Computed values

Task: estimate the r2SCAN result for In1 Ni2 Zr2 [No. 127].
Answer: magnitude of C$_{Q}$(Ni) 19.6 MHz, highest-frequency Ni NQR line 10.4 MHz, electric field gradient V$_{zz}$ at In 11.4 ×10²¹ V/m², quadrupole asymmetry parameter for indium 0.00, magnitude of C$_{Q}$(In) 213 MHz and highest-frequency In NQR line 35.5 MHz

Q: What does r2SCAN give for HfZrCO [R3m]?
A: The magnitude of C$_{Q}$(O) is 0.589 MHz and the highest-frequency O NQR line is 0.177 MHz.

Task: estimate the r2SCAN result for LiBaSF [P4/nmm].
Answer: magnitude of C$_{Q}$(Ba) 8.87 MHz, highest-frequency Ba NQR line 4.44 MHz, electric field gradient V$_{zz}$ at S -0.27 ×10²¹ V/m², quadrupole asymmetry parameter for sulfur 0.00, magnitude of C$_{Q}$(S) 0.448 MHz and highest-frequency S NQR line 0.224 MHz

Q: What does r2SCAN give for Hf1 Nb1 Zn6 [No. 123]?
A: The magnitude of C$_{Q}$(Nb) is 18.0 MHz and the highest-frequency Nb NQR line is 3.01 MHz.

Q: What does r2SCAN give for Ba3 O2 S1 [No. 164]?
A: The magnitude of C$_{Q}$(S) is 2.41 MHz and the highest-frequency S NQR line is 1.21 MHz.

Task: estimate the r2SCAN+rVV10 result for Cs1 Pu1 Se3 Zn1 [No. 63].
Answer: magnitude of C$_{Q}$(Zn) 12.0 MHz and highest-frequency Zn NQR line 3.59 MHz

Task: estimate the r2SCAN result for Al2 In3 Ti3 [No. 189].
Answer: magnitude of C$_{Q}$(In) 148 MHz, highest-frequency In NQR line 24.6 MHz, electric field gradient V$_{zz}$ at Al 0.50 ×10²¹ V/m², quadrupole asymmetry parameter for aluminum 0.18, magnitude of C$_{Q}$(Al) 1.78 MHz and highest-frequency Al NQR line 0.529 MHz

Task: estimate the r2SCAN+U result for Ge1 Na1 Np1 O5 [No. 15].
Answer: magnitude of C$_{Q}$(Ge) 15.2 MHz and highest-frequency Ge NQR line 2.52 MHz